Simulation summary

GFN1-xTB (tight binding) predicts that PbSi7C3Ge5 (R3m) (at 12 GPa) has a density of states N(E) averaged over approximately EF ± 0.4 eV of 0.115 states/eV per atom. DFT-PBEsol predicts that the Zr-Co-Pt compound ZrCoPt2 (P4/mmm) has a density of states N(E) averaged over approximately EF ± 0.4 eV of 0.608 states/eV per atom, a degree of spin polarisation around EF of -53.29 % and a max. atomic spin moment ms of 0.850 μ_B.